First-principles data

According to PET-OMat-S (machine-learned potential), Nb4Ta3 (space group I4/mmm, no. 139) (-0.75% biaxial strain in the (110) plane) has a lowest zone-center optical phonon frequency (negative if imaginary) of 25.82 cm^-1. According to SevenNet-l3i5 (machine-learned potential), Co2PtCuO4 (space group P2/m, no. 10) has a lowest zone-center optical phonon frequency (negative if imaginary) of -79.26 cm^-1. At the EAM (force field) level, Au6PdMg (space group Fmmm, no. 69) shows a lowest zone-center optical phonon frequency (negative if imaginary) of 49.39 cm^-1. According to PBEsol, CdSbP (space group C2) has a lowest zone-center optical phonon frequency (negative if imaginary) of 45.53 cm^-1, a mean phonon thermal conductivity κ_ph at a temperature of 300 K of 2.248 W/m-K and an average lattice thermal conductivity of the isotopically pure crystal at 300 K of 2.260 W/m-K. According to HSE06, Zn4CuAg (space group P4/mmm, no. 123) has a lowest zone-center optical phonon frequency (negative if imaginary) of 86.57 cm^-1. According to rVV10, MoSnS4 (space group Cm, no. 8) has a lowest zone-center optical phonon frequency (negative if imaginary) of 56.44 cm^-1. At the PBEsol level, RuZn3 (space group P6_3/mmc, no. 194) shows a lowest zone-center optical phonon frequency (negative if imaginary) of 79.39 cm^-1, a ρ_ph(300 K) in the ab plane of 30.30 uOhm cm, a c-axis electron-phonon resistivity at 300 K of 12.63 uOhm cm, a dimensionless electron–phonon coupling λ_el-ph of 0.409 and an electron MFP at 300 K of 7.407 nm. According to LDA, AgGa3As2Se2 (space group P-4m2) has a lowest zone-center optical phonon frequency (negative if imaginary) of 33.95 cm^-1.